DFT results

Within DFT-r2SCAN, Pt2Rh3V3 [Pmmm, #47] is found to have a unit cell volume of 111.3 Å³ and a number of formula units Z of 1.

Within GFN1-xTB (tight binding), CuPt7 [Fm-3m, #225] is found to have a unit cell volume of 538.4 Å³, a number of atoms in the cell of 32 and a volume per atom of 16.82 Å³.

ilmenite-type magnesium metastannate was studied in DFT-PBE, where its unit cell volume (hexagonal axes, Z = 6) equals 349.8 Å³.

SrHfO3 (strontium hafnate) [Imma, #74] was studied in PET-MAD-S 1.6 (machine-learned potential), where its unit cell volume (Z = 4) equals 273.3 Å³.

Within PET-MAD-S 1.6+D3(BJ) (machine-learned potential), ordered Cs0.5Na0.5MgP [P4mm, #99] is found to have a unit cell volume (6 atoms) of 157.3 Å³.

Within rigid-ion Morse (force field), Sc4Ba3O9 [R-3, #148] is found to have a unit cell volume (hexagonal axes) of 699.9 Å³ and a number of atoms in the cell of 48.

Within DFT-r2SCAN, Sr3Pt4Zn4 [Immm] is found to have a unit cell volume of 480.0 Å³ and a number of formula units Z of 2.

Within PET-OMat-S (machine-learned potential), Pd3Ta [Fmmm, #69] is found to have a unit cell volume of 249.2 Å³ and a number of atoms in the cell of 16.

Ni2Sc5Te2 [Pnma, #62] was studied in DFT-r2SCAN, where its unit cell volume (36 atoms) equals 753.8 Å³.

Within mBEEF, BaSr4Te5 [I4/mmm, #139] is found to have a unit cell volume of 796.1 Å³ and a number of formula units Z of 2.

TiAl7Cu8O16 [R-3m, #166] was studied in B3LYP, where its unit cell volume (hexagonal axes) equals 1006 Å³ and its number of atoms in the cell equals 96.

Within r²SCAN+rVV10, AuLaBaTe2S [Cmcm, #63] is found to have a unit cell volume of 727.9 Å³ and a number of atoms in the cell of 24.